Computed values

Calculations on RbCsZn2As2 in P-3m1 with hybrid DFT (HSE06) yield a unit cell volume (6 atoms) of 180.6 Å³.
With PET-OMAD-S (machine-learned potential), we obtain for TiVC2 in R-3m a unit cell volume (hexagonal axes) of 110.9 Å³ and a number of formula units Z of 3.
Calculations on rocksalt AgCl in Fm-3m with DFT (PBEsol) yield a unit cell volume of 161.4 Å³, a number of formula units Z of 4 and a volume per atom of 20.17 Å³.
With DFT (PBEsol), we obtain for Sr2Cu2ZnO2S2 in I4/mmm a unit cell volume (18 atoms) of 274.9 Å³.
Calculations on intermetallic Sc3Au2Pt in P4/mmm with DFT (LDA) yield a unit cell volume (6 atoms) of 107.2 Å³.
With DFT (r2SCAN), we obtain for intermetallic FeIrCu2 in P4mm (remark: not the ground state) a unit cell volume of 49.93 Å³, a number of atoms in the cell of 4 and a volume per atom of 12.48 Å³.
Calculations on Al7P6Sb in Cm with DFT (r2SCAN) yield a unit cell volume of 604.2 Å³ and a number of atoms in the cell of 28.
Calculations on SnSb2Se2Te2 in Cm with optB88-vdW yield a unit cell volume of 444.4 Å³ and a number of atoms in the cell of 14.
With r2SCAN0, we obtain for olivine-type BeAl2O4 a unit cell volume of 223.2 Å³, a number of formula units Z of 4 and a volume per atom of 7.970 Å³.
With AM05, we obtain for Hf2Co2Pt in P4/mbm a unit cell volume (10 atoms) of 148.6 Å³.
Calculations on intermetallic Ti3Pb in P63/mmc with HSE12s yield a unit cell volume of 145.2 Å³ and a number of atoms in the cell of 8.
Calculations on Fe6CoAl in R3m with DFT (r2SCAN) yield a unit cell volume (hexagonal axes) of 282.0 Å³ and a number of atoms in the cell of 24.
With DFT (r2SCAN), we obtain for intermetallic HoNiAl4 in Cmcm a unit cell volume (24 atoms) of 404.4 Å³.
Calculations on C15 Laves phase CeIr2 with DFT (r2SCAN) yield a unit cell volume of 436.3 Å³ and a number of formula units Z of 8.
With r2SCAN+D4, we obtain for t-Te a unit cell volume (3 atoms) of 103.8 Å³ and a volume per atom of 34.59 Å³.
With DFT (r2SCAN), we obtain for B2 CoFe a unit cell volume (Z = 1) of 22.89 Å³.
With DFT (PBEsol), we obtain for B4N3Sb in P3m1 a unit cell volume of 70.74 Å³ and a number of atoms in the cell of 8.
With r2SCAN+rVV10, we obtain for SiSe in Pnma a unit cell volume of 195.7 Å³ and a number of formula units Z of 4.
With DFT (r2SCAN), we obtain for the titanium vanadium silicide Ti2VSi6 in C222 a unit cell volume of 242.2 Å³ and a number of formula units Z of 2.
Calculations on intermetallic Sr2Rh2Zn3 in C2/m with DFT (r2SCAN) yield a unit cell volume (14 atoms) of 295.4 Å³ and a volume per atom of 21.10 Å³.
Calculations on the iron rhodium nitride Fe3RhN in Pm-3m with DFT (r2SCAN) (remark: doubtful) yield a unit cell volume of 56.70 Å³ and a number of atoms in the cell of 5.
Calculations on NbS2H in R3m with rev-vdW-DF2 yield a unit cell volume (hexagonal axes, 12 atoms) of 179.3 Å³.
With r2SCAN, at 300 K with vibrations, we obtain for scheelite-type HfGeO4 a unit cell volume of 250.1 Å³, a number of atoms in the cell of 24 and a volume per atom of 10.42 Å³.
Calculations on the cesium nickel sulfide CsNi2S3 in P-3m1 with DFT (r2SCAN) yield a unit cell volume (12 atoms) of 275.9 Å³.